Computed values

Q: What does r2SCAN give for Hf(Se2O5)(SeO4) in Cc?
A: The density of states effective mass for electrons is 8.1 m_e, the effective density of states in the conduction band at 300 K is 5.8e+20 cm⁻³, the spacing of the two lowest CBs is 0.00 eV, the hole effective mass m<sub>h</sub>* is 6.4 m_e, the valence-band density-of-states effective mass is 12 m_e and the effective density of states in the valence band at 300 K is 1.1e+21 cm⁻³.

Q: What does r²SCAN+rVV10 give for C12H19Cl3O3Si2 in P-1?
A: The density of states effective mass for electrons is 6.7 m_e, the effective density of states in the conduction band at 300 K is 4.4e+20 cm⁻³, the spacing of the two lowest CBs is 0.01 eV, the hole effective mass m<sub>h</sub>* is 9.9 m_e, the valence-band density-of-states effective mass is 6.9 m_e and the effective density of states in the valence band at 300 K is 4.5e+20 cm⁻³.

Q: What does r2SCAN give for AlGaMgS<sub>4</sub> in Imma?
A: The density of states effective mass for electrons is 0.20 m_e, the effective density of states in the conduction band at 300 K is 2.2e+18 cm⁻³, the spacing of the two lowest CBs is 0.43 eV, the hole effective mass m<sub>h</sub>* is 0.71 m_e, the valence-band density-of-states effective mass is 2.0 m_e and the effective density of states in the valence band at 300 K is 6.9e+19 cm⁻³.

Task: estimate the r2SCAN result for AgYSrSe<sub>2</sub>S in Cmcm.
Answer: density of states effective mass for electrons 0.70 m_e, effective density of states in the conduction band at 300 K 1.5e+19 cm⁻³, spacing of the two lowest CBs 0.26 eV, hole effective mass m<sub>h</sub>* 0.82 m_e, valence-band density-of-states effective mass 0.93 m_e and effective density of states in the valence band at 300 K 2.3e+19 cm⁻³

Task: estimate the r2SCAN result for GdYO3 in Pnma.
Answer: density of states effective mass for electrons 0.55 m_e, effective density of states in the conduction band at 300 K 1e+19 cm⁻³, energy separation to the next conduction band of the same spin 0.36 eV, hole effective mass m<sub>h</sub>* 2.2 m_e, valence-band density-of-states effective mass 2.0 m_e and effective density of states in the valence band at 300 K 7e+19 cm⁻³

Task: estimate the r²SCAN+rVV10 result for HgKSbS<sub>3</sub> in C2/c.
Answer: density of states effective mass for electrons 0.93 m_e, effective density of states in the conduction band at 300 K 2.3e+19 cm⁻³, spacing of the two lowest CBs 0.39 eV, hole effective mass m<sub>h</sub>* 1.4 m_e, valence-band density-of-states effective mass 1.9 m_e and effective density of states in the valence band at 300 K 6.6e+19 cm⁻³

Task: estimate the r2SCAN result for BaAsO2Cl in Cmcm.
Answer: density of states effective mass for electrons 3.1 m_e, effective density of states in the conduction band at 300 K 1.3e+20 cm⁻³, spacing of the two lowest CBs 0.27 eV, hole effective mass m<sub>h</sub>* 3.8 m_e, valence-band density-of-states effective mass 6.4 m_e and effective density of states in the valence band at 300 K 4e+20 cm⁻³

Q: What does r2SCAN give for Mo<sub>2</sub>Cs<sub>3</sub>O<sub>7</sub>Br in P6<sub>3</sub>/mmc?
A: The density of states effective mass for electrons is 16 m_e, the effective density of states in the conduction band at 300 K is 1.5e+21 cm⁻³, the spacing of the two lowest CBs is 0.00 eV, the hole effective mass m<sub>h</sub>* is 35 m_e, the valence-band density-of-states effective mass is 26 m_e and the effective density of states in the valence band at 300 K is 3.4e+21 cm⁻³.